{"formula": "C7H4S3", "sg": "C2/c", "xc": "r2SCAN+rVV10 shifted to the HSE06 gap", "computed absorption threshold measured from the band-gap energy [eV]": 0.00, "energy at which direct absorption first reaches 10 per micrometre [eV]": 2.43, "optical absorption coefficient for vertical transitions at a wavelength of 589 nm [per μm]": 0.00, "ideal solar conversion efficiency of a 0.5 micron thick PV cell without phonon-assisted absorption [%]": 14.3}
{"formula": "Ag3SiTe4", "sg": "I-42m", "xc": "r2SCAN+rVV10", "mean atomic volume [Å^3/atom]": 30}
{"formula": "Zr3Te4", "sg": "R-3m", "xc": "rev-vdW-DF2", "formation energy [eV per atom]": -0.7}
{"formula": "Tb2Co(SO4)2(TeO3)2", "sg": "P-1", "case": "calculated at 300 K", "xc": "r2SCAN+U", "phonon frequency at 50% of cumulative κ_lat (grain size 100 nm) [cm⁻¹]": 48}
{"formula": "Rh2CuGa", "sg": "P4/mmm", "xc": "DFT (r2SCAN)", "product of resistivity and electron mean free path along the least favourable axis [×10⁻¹⁶ Ω m²]": 8.74}
{"formula": "Cr3PtN(101) surface", "sg": "P-4m2", "case": "outermost layer a half-occupied layer of Cr, subsurface CrPtN", "xc": "DFT (r2SCAN)", "average surface energy [J/m²]": 2.33, "average isotropic surface stress (positive = tensile) [N/m]": 1.4}
{"formula": "ZrNi2P2", "sg": "I4/mmm", "xc": "DFT (r2SCAN)", "remark": "metallic, and in good metals electrons carry most of the heat", "carrier thermal conductivity at 300 K according to the Wiedemann–Franz law [W/(m·K)]": 17, "B/G": 2.91, "speed of sound (longitudinal) [km/s]": 6.29, "transverse sound velocity [km/s]": 3.05, "average acoustic velocity [km/s]": 3.43, "Debye temperature θ_D [K]": 435, "amorphous limit of the lattice thermal conductivity [W/(m·K)]": 1.3}
{"formula": "Cu3Sc3SiSe8", "sg": "P-4", "xc": "hybrid DFT (HSE06)", "computed electronic band gap [eV]": 2.3}